Simulation summary

Task: estimate the DFT-r2SCAN result for SrLa3Zn2 (space group P4/mmm).
Answer: hydrostatic bulk modulus 29.2 GPa

Q: What does DFT-r2SCAN give for InSb(P₂O₇)₂ (space group Pna2₁)?
A: The hydrostatic bulk modulus is 63.3 GPa.

Task: estimate the DFT-r2SCAN result for Sc4ZrZn5 (space group P4/mmm).
Answer: hydrostatic bulk modulus 87.4 GPa

Task: estimate the DFT-r2SCAN result for Ag₂Ga₂Se₃S (space group C2).
Answer: hydrostatic bulk modulus 49.8 GPa

Q: What does DFT-r2SCAN give for Sc₅ZrAl₄ (space group P4/mmm)?
A: The hydrostatic bulk modulus is 79.1 GPa.

Task: estimate the DFT-r2SCAN result for Sr₂Ca₂Zn (space group I4/mmm).
Answer: hydrostatic bulk modulus 18.7 GPa

Task: estimate the DFT-r2SCAN result for Sr₄YMg₅ (space group P4/mmm).
Answer: hydrostatic bulk modulus 23.8 GPa

Task: estimate the r²SCAN+rVV10 result for CuHg₂GaTe₄ (space group I-4).
Answer: hydrostatic bulk modulus 49.7 GPa

Task: estimate the r²SCAN+rVV10 result for Sr₂GeS₄ (space group P2₁/m).
Answer: hydrostatic bulk modulus 40.2 GPa

Q: What does DFT-r2SCAN give for V₄GaC₂ (space group Cmcm)?
A: The hydrostatic bulk modulus is 216 GPa.

Task: estimate the DFT-r2SCAN result for Ba₈Y₃Pt₄O₁₈ (space group Pm-3m).
Answer: hydrostatic bulk modulus 108 GPa

Task: estimate the DFT-r2SCAN result for Ba₅B₄O₁₀F₂ (space group C2/c).
Answer: hydrostatic bulk modulus 67.4 GPa

Q: What does DFT-r2SCAN give for La₄IrIn₃ (space group P4/mmm)?
A: The hydrostatic bulk modulus is 53.7 GPa.

Q: What does DFT-r2SCAN give for La3GaC (space group C2/m)?
A: The hydrostatic bulk modulus is 29.9 GPa.

Task: estimate the DFT-r2SCAN result for CsLa₃F₁₀ (space group Fm-3m).
Answer: hydrostatic bulk modulus 75.6 GPa